compound, symmetry, case, theory, result
MgSeO3·2H2O, No. 14, temp. 300 K, r2SCAN, κ_lat (grain size 100 nm) 2.2 W/(m·K); lattice heat diffusivity 1.1 mm²/s; C_V 2.46 MJ/(m³ K)
Cs2Al2O(AsO4)2, No. 2, temp. 300 K, r2SCAN, κ_lat (grain size 100 nm) 1.1 W/(m·K); C_V 1.69 MJ/(m³ K)
Sr5V3O12Br, P63/m, at 300 K, r2SCAN, κ_lat (grain size 100 nm) 0.90 W/(m·K); C_V 2.02 MJ/(m³ K)
Ca2H3Br, P-3m1, at 300 K, r2SCAN, κ_lat (grain size 100 nm) 1.8 W/(m·K); lattice heat diffusivity 1.2 mm²/s; C_V 1.74 MJ/(m³ K); heat-capacity-weighted mean anharmonic linewidth relative to frequency (%) 6.0